{"compound": "SnSbF5", "space_group": "Pbcm", "method": "r2SCAN+rVV10", "isochoric specific heat capacity (298 K) [J g⁻¹ K⁻¹]": 0.465}
{"compound": "tetragonal GaInN2", "space_group": "No. 122", "method": "r2SCAN meta-GGA", "isochoric specific heat capacity (298 K) [J g⁻¹ K⁻¹]": 0.348}
{"compound": "monoclinic YSbF8", "space_group": "No. 11", "method": "r2SCAN meta-GGA", "isochoric specific heat capacity (298 K) [J g⁻¹ K⁻¹]": 0.562}
{"compound": "monoclinic C16H14K2N6O5", "space_group": "No. 5", "method": "r2SCAN+rVV10", "isochoric specific heat capacity (298 K) [J g⁻¹ K⁻¹]": 0.976}
{"compound": "triclinic C8H20Br2CoO6", "space_group": "No. 2", "method": "r2SCAN+rVV10", "isochoric specific heat capacity (298 K) [J g⁻¹ K⁻¹]": 0.809}
{"compound": "hexagonal PrBr3", "space_group": "No. 176", "method": "r2SCAN+rVV10", "isochoric specific heat capacity (298 K) [J g⁻¹ K⁻¹]": 0.255}
{"compound": "orthorhombic CaBa3S4", "space_group": "No. 65", "method": "r2SCAN+rVV10", "isochoric specific heat capacity (298 K) [J g⁻¹ K⁻¹]": 0.328}
{"compound": "witherite (BaCO3)", "method": "r2SCAN meta-GGA", "isochoric specific heat capacity (298 K) [J g⁻¹ K⁻¹]": 0.419}
{"compound": "trigonal Sc2CF2", "space_group": "No. 164", "method": "r2SCAN+rVV10", "isochoric specific heat capacity (298 K) [J g⁻¹ K⁻¹]": 0.713}
{"compound": "trigonal CsK2HoP2O8", "space_group": "No. 164", "method": "r2SCAN meta-GGA", "isochoric specific heat capacity (298 K) [J g⁻¹ K⁻¹]": 0.452}
{"compound": "tetragonal Sn2CdBeAs4", "space_group": "No. 121", "method": "r2SCAN+rVV10", "isochoric specific heat capacity (298 K) [J g⁻¹ K⁻¹]": 0.276}
{"compound": "cubic Cr4AlCuSe8", "space_group": "No. 216", "method": "r2SCAN meta-GGA", "isochoric specific heat capacity (298 K) [J g⁻¹ K⁻¹]": 0.348}
{"compound": "monoclinic RbKN2O6", "space_group": "No. 15", "method": "r2SCAN meta-GGA", "isochoric specific heat capacity (298 K) [J g⁻¹ K⁻¹]": 0.678}
{"compound": "monoclinic SnHfS4", "space_group": "No. 10", "method": "r2SCAN+rVV10", "isochoric specific heat capacity (298 K) [J g⁻¹ K⁻¹]": 0.320}
{"compound": "Ba2ScHO3", "space_group": "I4mm", "method": "r2SCAN meta-GGA", "isochoric specific heat capacity (298 K) [J g⁻¹ K⁻¹]": 0.376}
{"compound": "Rb5CuO2Te", "space_group": "P4/mmm", "method": "r2SCAN+rVV10", "isochoric specific heat capacity (298 K) [J g⁻¹ K⁻¹]": 0.323}
{"compound": "monoclinic HfTeO5", "space_group": "No. 15", "method": "r2SCAN meta-GGA", "isochoric specific heat capacity (298 K) [J g⁻¹ K⁻¹]": 0.331}
{"compound": "monoclinic Ga2MgGeO6", "space_group": "No. 15", "method": "r2SCAN meta-GGA", "isochoric specific heat capacity (298 K) [J g⁻¹ K⁻¹]": 0.550}
{"compound": "trigonal VMnLiF6", "space_group": "No. 150", "method": "r2SCAN+U", "isochoric specific heat capacity (298 K) [J g⁻¹ K⁻¹]": 0.828}
{"compound": "tetragonal V4CaO9", "space_group": "No. 85", "method": "r2SCAN+U", "isochoric specific heat capacity (298 K) [J g⁻¹ K⁻¹]": 0.653}
{"compound": "monoclinic Ho3NdS6", "space_group": "No. 11", "method": "r2SCAN meta-GGA", "isochoric specific heat capacity (298 K) [J g⁻¹ K⁻¹]": 0.278}
{"compound": "monoclinic MnP2O7", "space_group": "No. 4", "method": "r2SCAN+U", "isochoric specific heat capacity (298 K) [J g⁻¹ K⁻¹]": 0.668}
{"compound": "orthorhombic Zr2PrF11", "space_group": "No. 72", "method": "r2SCAN meta-GGA", "isochoric specific heat capacity (298 K) [J g⁻¹ K⁻¹]": 0.555}
{"compound": "AuSb2F12", "space_group": "P-1", "method": "r2SCAN+rVV10", "isochoric specific heat capacity (298 K) [J g⁻¹ K⁻¹]": 0.456}